First-principles data

formula & space group & method & onset of direct absorption at 1 per μm [eV] & calculated onset above band gap [eV] & onset of direct absorption at 10 per μm [eV] & direct absorption at 589 nm [per μm] & efficiency of an ideal solar cell 0.5 μm thick by direct absorption [%] \\
\hline
rhombohedral InGaO3 & R-3 & r2SCAN shifted to the HSE06 gap & 3.69 & 0.27 & 4.48 & 0.00 & 0.6 \\
triclinic C15H7F3N2OS & P-1 & r2SCAN+rVV10 shifted to the HSE06 gap & 3.73 & 0.03 & 3.82 & 0.00 & 0.5 \\
tetragonal Sr4Al6CrO16 & I-4m2 & r2SCAN shifted to the HSE06 gap & 4.56 & 0.49 & 4.73 & 0.00 & 0.0 \\
CaFePuO6 & P-31c & r2SCAN+U shifted to the HSE06 gap & 2.76 & 0.06 & 2.81 & 0.00 & 7.5 \\